Calculated properties

| Crystal | Functional | Remark | Result |
|---|---|---|---|
| Cmcm NiB(010) on Fm-3m BaS(100) | r²SCAN+rVV10 | this method failed a lab check: work of separation | interfacial work of separation 0.668 J/m^2 |
| cubic HfB12(100) with a monoclinic CoGe(001) overlayer | r²SCAN+rVV10 | - | interfacial work of separation 4.00 J/m^2; closest atomic contact across the interface 1.89 Å |
| anticotunnite Cs2S(100) with an orthorhombic SrH2(100) overlayer | r²SCAN+rVV10 | - | interfacial work of separation 0.161 J/m^2; closest atomic contact across the interface 3.21 Å; interface dipole barrier 0.380 eV |
| orthorhombic Ag2BaSnSe4(100) with a rhombohedral Bi2Te3(0001) overlayer | r²SCAN+rVV10 | - | interfacial work of separation 0.24 J/m^2; closest atomic contact across the interface 3.56 Å |
| tetragonal SrHCl(001) with a cubic Mg2Sn(111) overlayer | r²SCAN+rVV10 | - | interfacial work of separation 0.38 J/m^2; closest atomic contact across the interface 2.56 Å; interface dipole barrier 0.48 eV |
| tetragonal TaO2(100) with a hexagonal C(0001) overlayer | r²SCAN+rVV10 | - | interfacial work of separation 0.266 J/m^2; closest atomic contact across the interface 3.00 Å; work function of C minus that of TaO2 -0.224 eV |
| TiO2-terminated cubic perovskite-type BaTiO3(001)/Mo(110) interface | r²SCAN+rVV10 | this method failed a lab check: a work of adhesion's change between two substrates | interfacial work of separation 2.36 J/m^2; work of adhesion Wad (at most 2γ_metal) 2.36 J/m^2; angle of contact 108 ° |
| monoclinic Ba2Bi2O5(100) with a trigonal SrMg2N2(0001) overlayer | r²SCAN+rVV10 | - | interfacial work of separation 0.709 J/m^2; closest atomic contact across the interface 1.99 Å; interface dipole barrier -0.0514 eV |
| cubic PbSe(111) with an orthorhombic CsO(010) overlayer | r²SCAN+rVV10 | - | interfacial work of separation 0.49 J/m^2; closest atomic contact across the interface 2.44 Å; interface dipole barrier -0.75 eV |
| P63/mmc BN(0001) on P-4m2 Ga2AsP(100) [zincblende (110)] | r²SCAN+rVV10 | - | interfacial work of separation 0.265 J/m^2; closest atomic contact across the interface 3.35 Å; interface dipole barrier -0.229 eV |
| calcium ferrite-type SrIn2O4(100) with a zircon-type ZrSiO4(100) overlayer | r²SCAN+rVV10 | - | interfacial work of separation 1.76 J/m^2; closest atomic contact across the interface 2.11 Å; interface dipole barrier 1.18 eV |
| P4/nmm BiOF(001) on Pm-3m SrTiO3(100) | r²SCAN+rVV10 | - | interfacial work of separation 1.68 J/m^2; closest atomic contact across the interface 1.99 Å; interface dipole barrier -0.234 eV |
| hexagonal BaAg5(11-21) with a cubic LaCd(110) overlayer | r²SCAN+rVV10 | - | interfacial work of separation 1.62 J/m^2; closest atomic contact across the interface 2.79 Å; work function of LaCd minus that of BaAg5 -0.15 eV |
| cubic TaN(100) with an inverse perovskite Ti3AlN(100) overlayer | r²SCAN+rVV10 | - | interfacial work of separation 3.09 J/m^2; closest atomic contact across the interface 2.01 Å; work function of Ti3AlN minus that of TaN 0.684 eV |
| P42/mnm GeO2(101) on C2/c PrNbO4(110) | r²SCAN+rVV10 | - | interfacial work of separation 1.17 J/m^2; closest atomic contact across the interface 1.85 Å; interface dipole barrier 2.61 eV |
| P41212 Ti5Si4(001) on P42/mnm SnO2(110) | r²SCAN+rVV10 | this method failed a lab check: work of separation | interfacial work of separation 2.66 J/m^2 |